| Compound | Space group | System | Method | Remark | Result |
|---|---|---|---|---|---|
| ZrTaMoIr | F-43m | - | r²SCAN | - | volume-normalized absorption cross section of a small nanosphere in water (400–700 nm) 7.3 μm²/μm³; volume-normalized absorption cross section of a small nanosphere in water (700–1350 nm) 3.2 μm²/μm³ |
| Ca2Ir4CuGe3 | P-4m2 | - | r²SCAN | metallic, and in good metals electrons carry most of the heat | bulk-to-shear modulus ratio 3.05; longitudinal sound velocity vL 4.52 km/s; shear wave velocity 2.16 km/s; average speed of sound 2.43 km/s; Debye temperature 278 K; κ_min 0.73 W m-1 K-1 |
| Ag6InSb | P4/mmm | neutral In self-interstitial, 32-atom cell, from the pure elements | rVV10 | doubtful: it includes the strain energy of another functional's geometry | E_form 2.97 eV |
| CaAuIn | Pnma | - | r²SCAN | metallic, and in good metals electrons carry most of the heat | bulk-to-shear modulus ratio 2.71; longitudinal sound velocity vL 3.44 km/s; shear wave velocity 1.71 km/s; average speed of sound 1.92 km/s; Debye temperature 199 K; κ_min 0.46 W m-1 K-1 |
| MnCo2Al | Fm-3m | +0.8% biaxial strain in the (001) plane | HSE | doubtful; without LO-TO splitting | highest optical phonon frequency at Γ 288 cm-1 |
| Ce2NpZrN6 | P2_1/c | - | r²SCAN | - | E above hull 27 meV atom⁻¹; cohesive energy of the solid 6.23 eV atom⁻¹; ρ 8.30 g/cm3; heat of formation with spin-orbit effects included -1.594 eV atom⁻¹ |
| YbCrSb | P4/nmm | - | r2SCAN+rVV10 | - | maximum local moment m_max 3.75 μB; magnetisation μ0M 0.00 T; unsigned degree of spin polarisation at EF 0.00 %; energy of the lowest non-ferromagnetic order relative to the ferromagnetic state -466 meV per magnetic atom |
| Sm2O2Se | P-3m1 | - | r²SCAN | - | electron Fröhlich coupling constant 1.57; e⁻ polaron binding energy 80 meV; m*_pol (electron) 0.82 m0; Fröhlich polaron coupling constant for holes 1.95; stabilisation energy of the hole polaron 100 meV; polaron mass for holes 1.3 m0 |
| ScRh3Si7 | R-3c | - | r²SCAN | - | optical dielectric constant (real part, 633 nm) 17; imaginary part of the dielectric function at 633 nm 20 |
| BaLa2ZnS5 | I4/mcm | (112) surface, ending in half a plane of Zn2S2 over S, from the bulk band edges | HSE | - | surface ionisation energy 5.95 eV |
| Sc8C4O | R-3m | - | r²SCAN | - | average Bader volume per Sc atom 12.3 Å^3; average Bader volume per C atom 17.9 Å^3; average Bader volume per O atom 14.6 Å^3 |
| La2Ir3PtSi4 | P-4m2 | - | r²SCAN | - | average volume per atom 17.8 Å3/atom |
| C5H12Cl2N4OZn | P-1 | - | r2SCAN+rVV10 | - | me* 5.10 m0 |
| CaPbMnBr6 | P-31c | - | HSE | - | theoretical minimum direct band gap 4.09 eV; theoretical fundamental gap including spin–orbit effects 3.25 eV |
| LaMoBO6 | P2_1 | - | r²SCAN | - | shear modulus G 37.3 GPa; elastic modulus (E) 99.6 GPa; Poisson ratio 0.34; ρ 4.90 g/cm3; bulk modulus B 99.8 GPa; universal anisotropy index A^U 0.74 |
| MgFePt6 | P4/mmm | u: 5.6, double counting: fixed, bands: pbesol, kelvin: 600 | PBEsol+DMFT at 600 K with U = 5.6 eV and a fixed double counting | - | magnetic-ion contribution to the states at the poorer edge of the DMFT gap (0 if there is no gap or a wide band sets it) 0.00 % |
| Ta2Ir2Zn | P4/mbm | - | MACE-MPA-0 (machine-learned potential) | without LO-TO splitting | highest optical phonon frequency at Γ 171 cm-1 |
| BaNi2P8 | Fm-3m | (310) facet, no spin | r²SCAN | - | work function φ 4.22 eV |
| PbNiIO6 | P312 | - | r²SCAN | - | E above hull 0.0 meV atom⁻¹; cohesive energy of the solid 3.65 eV atom⁻¹; ρ 6.64 g/cm3; heat of formation with spin-orbit effects included -0.737 eV atom⁻¹ |
| Pd2PtSb | P4/mmm | - | r²SCAN | - | elastic stiffness constant C11 215 GPa; elastic stiffness constant C12 161 GPa; elastic stiffness constant C13 155 GPa; elastic stiffness constant C33 210 GPa; elastic stiffness constant C44 38.9 GPa; elastic stiffness constant C66 39.5 GPa |
| Y2Fe2O7 | Fd-3m | - | r2SCAN+U | - | elastic stiffness constant C11 314 GPa; elastic stiffness constant C12 124 GPa; elastic stiffness constant C44 58.2 GPa |
| LiHgIn3Sb4 | P-43m | - | r2SCAN+rVV10 | - | formation energy per atom -0.22 eV atom⁻¹ |
| Ta2NiAl3 | R-3m | - | PBEsol+DMFT | - | largest screened d-shell local moment in the paramagnetic phase 0.057 μB; maximum instantaneous local moment of a d shell 0.990 μB; ratio of the quasiparticle effective mass to the band mass 1.069 |
| h-BN | - | antisite B on the N sublattice next to Al at the B position | HSE | - | double acceptor level (-2/-1) above Ev 4.72 eV; double acceptor level (-2/-1) below Ec 0.83 eV |
| Y4AsS3 | Pm-3m | - | r²SCAN | - | ρ 4.96 g/cm3; energy relative to competing phases -2 meV atom⁻¹; cohesive energy of the solid 5.69 eV atom⁻¹; DOS(EF) 0.39 per eV per atom |
| SrMg2SnSi | I4mm | - | r²SCAN | - | average volume per atom 25.3 Å3/atom |
| ScTaRu2 | P4/mmm | - | r²SCAN | - | optical dielectric constant (real part, 633 nm) 14; imaginary part of the dielectric function at 633 nm 25 |
| Sc3VO | P4/mmm | - | r²SCAN | - | elastic stiffness constant C11 141 GPa; elastic stiffness constant C12 55.8 GPa; elastic stiffness constant C13 72.1 GPa; elastic stiffness constant C33 208 GPa; elastic stiffness constant C44 66.5 GPa; elastic stiffness constant C66 67.4 GPa |
| La3Ru2B2N3 | I4/mmm | - | r²SCAN | - | lanthanum 5d occupation number per atom 1.5; mean energy of the filled lanthanum 5d states measured from the Fermi level -2.87 eV; lanthanum 4f occupation number per atom 0.2; mean energy of the filled lanthanum 4f states measured from the Fermi level -2.27 eV; ruthenium 4d occupation number per atom 7.2; mean energy of the filled ruthenium 4d states measured from the Fermi level -2.53 eV |
| WSnS2Te2 | C2 | - | GGA-PBEsol | - | formation energy per atom -0.11 eV atom⁻¹ |
| AgAuI2 | Ibam | - | HSEsol | without LO-TO splitting | highest optical phonon frequency at Γ 192 cm-1 |
| RbZn4(BO3)3 | P2/c | - | r²SCAN | - | ⟨q_Bader⟩(Rb) 0.89 e; ⟨q_Bader⟩(Zn) 1.35 e; ⟨q_Bader⟩(B) 2.41 e; ⟨q_Bader⟩(O) -1.51 e |